{"formula": "IrAlO4", "sg": "I41md", "case": "at 7.5 GPa", "xc": "r2SCAN", "change in volume [%]": -2.699}
{"formula": "CuAl2-type dichromium boride", "case": "pressurized to 4.5 GPa", "xc": "r2SCAN", "change in volume [%]": -1.390}
{"formula": "chalcopyrite magnesium germanium diarsenide", "case": "pressurized to 4.5 GPa", "xc": "HSE06", "change in volume [%]": -6.372}
{"formula": "Ag2PbSiO4", "sg": "#82", "case": "pressurized to 16 GPa", "xc": "HSE06", "change in volume [%]": -12.58}
{"formula": "CaYB2S6", "sg": "R-3", "case": "at 1.5 GPa", "xc": "r2SCAN", "change in volume [%]": -2.924}
{"formula": "FeNi9Zn2", "sg": "P4/mmm", "case": "at 2.5 GPa", "xc": "r2SCAN", "change in volume [%]": -1.224}
{"formula": "SrAu2Ga2", "sg": "P4/nmm", "case": "at 2 GPa", "xc": "r2SCAN", "change in volume [%]": -2.371}
{"formula": "KSmSe2", "sg": "R-3m", "case": "at 0.5 GPa", "xc": "PBEsol", "change in volume [%]": -1.443}
{"formula": "Hg2Zn3Se4Te", "sg": "#160", "case": "pressurized to 8 GPa", "xc": "r2SCAN", "change in volume [%]": -10.75}